{"formula": "orthorhombic TlS", "sg": "Cmce, orthorhombic", "xc": "r²SCAN+rVV10", "unit cell volume (Z = 16) [Å³]": 912.6, "volume per atom [Å³]": 28.52}
{"formula": "triclinic Li4Ge2S3O3", "sg": "P1, triclinic", "xc": "GGA-PBEsol", "unit cell volume [Å³]": 172.5, "number of formula units Z": 1}
{"formula": "monoclinic Pd2CuF6", "sg": "P2_1/c, monoclinic", "xc": "r²SCAN", "unit cell volume [Å³]": 946.1, "number of atoms in the cell": 72}
{"formula": "cubic Ga6Sr4O12Te", "sg": "I-43m, cubic", "xc": "r²SCAN", "unit cell volume (Z = 2) [Å³]": 889.6}
{"formula": "trigonal NbBaSbO6", "sg": "P312, trigonal", "xc": "r²SCAN", "unit cell volume [Å³]": 142.3, "number of atoms in the cell": 9}
{"formula": "monoclinic CaGeO3", "sg": "C2/c, monoclinic", "xc": "r²SCAN", "unit cell volume [Å³]": 848.4, "number of formula units Z": 12, "volume per atom [Å³]": 14.14}
{"formula": "monoclinic BiAuCu2PdMg", "sg": "Cm, monoclinic", "xc": "r²SCAN", "unit cell volume [Å³]": 203.9, "number of formula units Z": 2}
{"formula": "tetragonal TiZrBa2O6", "sg": "P4/mmm, tetragonal", "xc": "SevenNet-l3i5 (machine-learned potential)", "unit cell volume [Å³]": 143.3, "number of formula units Z": 1}
{"formula": "hexagonal Ag4SrBa", "sg": "P6/mmm, hexagonal", "xc": "r²SCAN", "unit cell volume [Å³]": 168.8, "number of formula units Z": 1, "volume per atom [Å³]": 28.14}
{"formula": "monoclinic Na2HOBr", "sg": "P2_1/m, monoclinic", "xc": "GGA-PBEsol", "unit cell volume (Z = 2) [Å³]": 165.0}
{"formula": "TiRhCu2", "sg": "P4/nmm", "xc": "optPBE-vdW", "unit cell volume [Å³]": 110.8, "number of atoms in the cell": 8}
{"formula": "zinc-blende AlAs", "sg": "F-43m", "xc": "GFN1-xTB (tight binding)", "unit cell volume [Å³]": 173.4, "number of atoms in the cell": 8}
{"formula": "orthorhombic In4GaP2As3", "sg": "Imm2, orthorhombic", "xc": "GGA-PBEsol", "unit cell volume [Å³]": 517.9, "number of formula units Z": 2}
{"formula": "monoclinic BiSc2Se", "sg": "C2/m, monoclinic", "xc": "GGA-PBEsol", "unit cell volume (8 atoms) [Å³]": 181.4}
{"formula": "rhombohedral BiAlCa2O6", "sg": "R3, rhombohedral", "xc": "MACE-MPA-0 (machine-learned potential)", "unit cell volume (hexagonal axes, Z = 3) [Å³]": 397.3}
{"formula": "tetragonal Pd3RhHf2", "sg": "P4mm, tetragonal", "xc": "r²SCAN", "unit cell volume [Å³]": 99.73, "number of formula units Z": 1}
{"formula": "tetragonal GaAu3Sb2", "sg": "I4/mmm, tetragonal", "xc": "r²SCAN", "unit cell volume (12 atoms) [Å³]": 268.3}
{"formula": "rhombohedral SnCuF6", "sg": "R-3, rhombohedral", "xc": "PET-OMat-S (machine-learned potential)", "unit cell volume (hexagonal axes) [Å³]": 336.4, "number of atoms in the cell": 24}
{"formula": "rhombohedral BiNbLi2O6", "sg": "R3, rhombohedral", "xc": "MACE-MPA-0 (machine-learned potential)", "unit cell volume (hexagonal axes, 30 atoms) [Å³]": 373.3}
{"formula": "Co2HfSi", "sg": "Fm-3m", "xc": "r²SCAN", "unit cell volume [Å³]": 207.4, "number of atoms in the cell": 16, "volume per atom [Å³]": 12.96}
{"formula": "monoclinic AlYN2", "sg": "C2/m, monoclinic", "xc": "r²SCAN", "unit cell volume (24 atoms) [Å³]": 287.1}
{"formula": "tetragonal AgRbSe", "sg": "I4/mmm, tetragonal", "xc": "SevenNet-0+D3(BJ) (machine-learned potential)", "unit cell volume (Z = 8) [Å³]": 931.7, "volume per atom [Å³]": 38.82}
{"formula": "tetragonal Cu2LaB2C", "sg": "I4/mmm, tetragonal", "xc": "r²SCAN", "unit cell volume (Z = 2) [Å³]": 150.7}
{"formula": "BiIr2O7", "sg": "P21/c", "xc": "r²SCAN+rVV10", "unit cell volume [Å³]": 960.0, "number of formula units Z": 8}
{"formula": "monoclinic Bi5SbAs6", "sg": "Cm, monoclinic", "xc": "GGA-PBE", "unit cell volume (24 atoms) [Å³]": 697.8, "volume per atom [Å³]": 29.08}
{"formula": "trigonal PtCo", "sg": "P-3m1, trigonal", "xc": "GGA-PBEsol", "unit cell volume (Z = 2) [Å³]": 52.25, "volume per atom [Å³]": 13.06}
{"formula": "cubic InMgLaLi", "sg": "F-43m, cubic", "xc": "r²SCAN", "unit cell volume [Å³]": 380.8, "number of atoms in the cell": 16}
{"formula": "tetragonal HgZn2LaSi", "sg": "I4mm, tetragonal", "xc": "HISS", "unit cell volume [Å³]": 203.9, "number of atoms in the cell": 10}
{"formula": "orthorhombic Al2Rb2Si3O10", "sg": "Fdd2, orthorhombic", "xc": "r²SCAN", "unit cell volume (Z = 8) [Å³]": 2094}
{"formula": "rhombohedral InSbSe3", "sg": "R3m, rhombohedral", "xc": "rVV10", "unit cell volume (hexagonal axes, 15 atoms) [Å³]": 412.4, "volume per atom [Å³]": 27.49}
{"formula": "monoclinic RuCrCl6", "sg": "P2_1/m, monoclinic", "xc": "r²SCAN+U", "unit cell volume (32 atoms) [Å³]": 750.4, "volume per atom [Å³]": 23.45}
{"formula": "tetragonal AgZrHfMg", "sg": "P4mm, tetragonal", "xc": "GGA-PBEsol", "unit cell volume (Z = 1) [Å³]": 81.50, "volume per atom [Å³]": 20.38}